First-principles data

compound	space group	method	result
monoclinic BaSr₂Ca₂O₅	C2/m, monoclinic	HISS+SOC	cell volume V (20 atoms) 328.5 Å³
tetragonal Zr₂TaCN₂	I4/mmm, tetragonal	DFT-r2SCAN	conventional cell volume 141.2 Å³; number of formula units Z 2
anti-rutile dititanium nitride	-	GFN1-xTB (tight binding)	unit cell volume 73.94 Å³; number of formula units Z 2; volume per atom 12.32 Å³
tetragonal SrCu₄Ag₈	I4/mmm, tetragonal	DFT-r2SCAN	volume of the unit cell 442.3 Å³; number of formula units Z 2
trigonal RbB₅C	P3₁, trigonal	r²SCAN+rVV10	cell volume V 216.7 Å³; number of atoms in the cell 21
tetragonal TiMoGe	P4/nmm, tetragonal	mBEEF	cell volume V (6 atoms) 90.80 Å³
cotunnite-type lead(II) bromide	-	PBE0	unit cell volume (Z = 4) 396.8 Å³
Li2CaGeO4	Pc	DFT-r2SCAN	unit-cell volume (Z = 2) 195.7 Å³; volume per atom 12.23 Å³
tetragonal Y₂ZrAs₃	I4/mmm, tetragonal	HISS	volume of the unit cell (12 atoms) 272.5 Å³
tetragonal Hf₂RhZn	P4/mmm, tetragonal	DFT-r2SCAN	unit cell volume (Z = 1) 69.87 Å³
tetragonal Ba₃SrZr₂Pb₂O₁₂	I4mm, tetragonal	SevenNet-0 (machine-learned potential)	unit cell volume (40 atoms) 629.9 Å³; volume per atom 15.75 Å³
RaPbZrTiO6	P4mm	DFT-r2SCAN	cell volume 143.4 Å³; number of atoms in the cell 10
Fe2SbO6	P42nm	DFT-r2SCAN	conventional cell volume (Z = 2) 184.3 Å³; volume per atom 10.24 Å³
trigonal Cu₃Rh₂Pt	P3m1, trigonal	mBEEF	cell volume V (Z = 1) 77.05 Å³
monoclinic K₃EuV₂O₈	P2₁/m, monoclinic	DFT-r2SCAN	unit cell volume 437.9 Å³; number of atoms in the cell 28
orthorhombic Mg₄SnS₃Se₂	Imm2, orthorhombic	PET-OMAD-S (machine-learned potential)	volume of the unit cell (Z = 2) 397.0 Å³
ScBN2	Aem2	r²SCAN+rVV10	unit cell volume (Z = 4) 155.8 Å³
orthorhombic WMoRuPt	Pmmm, orthorhombic	PET-MAD-S 1.6 (machine-learned potential)	cell volume (Z = 1) 59.48 Å³; volume per atom 14.87 Å³
tetragonal MoV₄	I4/m, tetragonal	MACE-MPA-0 (machine-learned potential)	volume of the unit cell (Z = 2) 138.8 Å³
tetragonal TiNbRu₄Al₂	P4/mmm, tetragonal	DFT-PBEsol	conventional cell volume (8 atoms) 112.0 Å³
tetragonal thallium selenoiodide	P4/mnc, tetragonal	SCAN	cell volume V 841.9 Å³; number of atoms in the cell 22
Cd2In3Sn3O12	R3	DFT-PBEsol	cell volume V (hexagonal axes) 777.6 Å³; number of atoms in the cell 60
orthorhombic KHgSbTe₃	Pmn2₁, orthorhombic	DFT-r2SCAN	cell volume V 937.4 Å³; number of atoms in the cell 24; volume per atom 39.06 Å³
orthorhombic SrCdCo₂F₈	Cmmm, orthorhombic	r²SCAN+U	unit cell volume 343.9 Å³; number of atoms in the cell 24; volume per atom 14.33 Å³
Cu3Au-type TiZn₃	-	DFT-PBE	volume of the unit cell (4 atoms) 58.72 Å³; volume per atom 14.68 Å³
tetragonal Ba₂Ca₄P₂SbAs	I4mm, tetragonal	DFT (LDA)	cell volume V 697.6 Å³; number of formula units Z 2
AlB2-type NbB2	P6/mmm	HISS	unit cell volume 27.06 Å³; number of atoms in the cell 3
VP3O9	P212121	r²SCAN+U	unit cell volume (52 atoms) 641.7 Å³; volume per atom 12.34 Å³
orthorhombic RbNaH₂I₄	I222, orthorhombic	optB88-vdW	unit cell volume (16 atoms) 560.8 Å³
monoclinic Ba₂HgZnO₄	P2, monoclinic	MACE-MPA-0 (machine-learned potential)	conventional cell volume (24 atoms) 463.2 Å³
rhombohedral In₄C₃	R-3m, rhombohedral	DFT-HSE06	unit-cell volume (hexagonal axes) 352.7 Å³; number of atoms in the cell 21
InB3O6	C2	MACE-MPA-0 (machine-learned potential)	cell volume V (Z = 2) 249.5 Å³; volume per atom 12.48 Å³